Computed values

Crystal & Theory & Remark & Result \\
\hline
Co65B35 glass & r²SCAN & a learned potential made the glass & harmonic heat capacity (100 K) 0.213 J/(g K); harmonic heat capacity (150 K) 0.320 J/(g K); harmonic heat capacity (200 K) 0.393 J/(g K); harmonic heat capacity (250 K) 0.443 J/(g K); harmonic heat capacity (300 K) 0.477 J/(g K); harmonic heat capacity (400 K) 0.520 J/(g K) \\
amorphous 40.8HfO2–19.7Al2O3–27.6TiO2–11.8Y2O3 (mol%) & r2SCAN+rVV10 & a learned potential made the glass & harmonic heat capacity (100 K) 0.158 J/(g K); harmonic heat capacity (150 K) 0.250 J/(g K); harmonic heat capacity (200 K) 0.325 J/(g K); harmonic heat capacity (250 K) 0.382 J/(g K); harmonic heat capacity (300 K) 0.425 J/(g K); harmonic heat capacity (400 K) 0.481 J/(g K) \\
amorphous In51Ge29W20 oxide & r2SCAN+rVV10 & a learned potential made the glass & harmonic heat capacity (100 K) 0.167 J/(g K); harmonic heat capacity (150 K) 0.240 J/(g K); harmonic heat capacity (200 K) 0.296 J/(g K); harmonic heat capacity (250 K) 0.338 J/(g K); harmonic heat capacity (300 K) 0.370 J/(g K); harmonic heat capacity (400 K) 0.413 J/(g K) \\
Fe39Co34B27 glass & r²SCAN & a learned potential made the glass & harmonic heat capacity (100 K) 0.224 J/(g K); harmonic heat capacity (150 K) 0.328 J/(g K); harmonic heat capacity (200 K) 0.395 J/(g K); harmonic heat capacity (250 K) 0.439 J/(g K); harmonic heat capacity (300 K) 0.469 J/(g K); harmonic heat capacity (400 K) 0.504 J/(g K) \\
amorphous 51ZnO–30GeO2–19WO3 (mol%) & r2SCAN+rVV10 & a learned potential made the glass & harmonic heat capacity (100 K) 0.201 J/(g K); harmonic heat capacity (150 K) 0.283 J/(g K); harmonic heat capacity (200 K) 0.344 J/(g K); harmonic heat capacity (250 K) 0.391 J/(g K); harmonic heat capacity (300 K) 0.426 J/(g K); harmonic heat capacity (400 K) 0.474 J/(g K) \\
amorphous Si29As27Ge9Se35 & r2SCAN+rVV10 & a learned potential made the glass & harmonic heat capacity (100 K) 0.225 J/(g K); harmonic heat capacity (150 K) 0.285 J/(g K); harmonic heat capacity (200 K) 0.322 J/(g K); harmonic heat capacity (250 K) 0.345 J/(g K); harmonic heat capacity (300 K) 0.359 J/(g K); harmonic heat capacity (400 K) 0.375 J/(g K) \\
amorphous In44Ga28Zn28 oxide & r2SCAN+rVV10 & a learned potential made the glass & harmonic heat capacity (100 K) 0.191 J/(g K); harmonic heat capacity (150 K) 0.275 J/(g K); harmonic heat capacity (200 K) 0.339 J/(g K); harmonic heat capacity (250 K) 0.386 J/(g K); harmonic heat capacity (300 K) 0.419 J/(g K); harmonic heat capacity (400 K) 0.461 J/(g K) \\
amorphous Ti85W8Zr7 oxide & r2SCAN+rVV10 & a learned potential made the glass & harmonic heat capacity (500 K) 0.707 J/(g K); harmonic heat capacity (600 K) 0.735 J/(g K) \\
amorphous Al0.65Si0.35O0.891N0.523 & r2SCAN+rVV10 & a learned potential made the glass & harmonic heat capacity (500 K) 0.992 J/(g K); harmonic heat capacity (600 K) 1.05 J/(g K) \\
amorphous As21Si15Te64 & r2SCAN+rVV10 & a learned potential made the glass & harmonic heat capacity (500 K) 0.241 J/(g K); harmonic heat capacity (600 K) 0.242 J/(g K) \\
Co65B22Zr13 glass & r²SCAN & a learned potential made the glass & harmonic heat capacity (100 K) 0.218 J/(g K); harmonic heat capacity (150 K) 0.303 J/(g K); harmonic heat capacity (200 K) 0.354 J/(g K); harmonic heat capacity (250 K) 0.387 J/(g K); harmonic heat capacity (300 K) 0.408 J/(g K); harmonic heat capacity (400 K) 0.434 J/(g K) \\
Ta40W40Si20 glass & r²SCAN & a learned potential made the glass & harmonic heat capacity (500 K) 0.160 J/(g K); harmonic heat capacity (600 K) 0.161 J/(g K) \\
amorphous C48B26N26 (mass density 2.574 g cm⁻³) & r2SCAN+rVV10 & a learned potential made the glass & harmonic heat capacity (500 K) 1.29 J/(g K); harmonic heat capacity (600 K) 1.45 J/(g K) \\
amorphous Ge44Sb24Se32 & r2SCAN+rVV10 & a learned potential made the glass & harmonic heat capacity (100 K) 0.206 J/(g K); harmonic heat capacity (150 K) 0.244 J/(g K); harmonic heat capacity (200 K) 0.261 J/(g K); harmonic heat capacity (250 K) 0.270 J/(g K); harmonic heat capacity (300 K) 0.276 J/(g K); harmonic heat capacity (400 K) 0.281 J/(g K) \\
amorphous 43.1HfO2–19.8Ta2O5–37.1SiO2 (mol%) & r2SCAN+rVV10 & a learned potential made the glass & harmonic heat capacity (500 K) 0.403 J/(g K); harmonic heat capacity (600 K) 0.421 J/(g K) \\
amorphous 56Ta2O5–44Nb2O5 (mol%) & r2SCAN+rVV10 & a learned potential made the glass & harmonic heat capacity (500 K) 0.421 J/(g K); harmonic heat capacity (600 K) 0.437 J/(g K) \\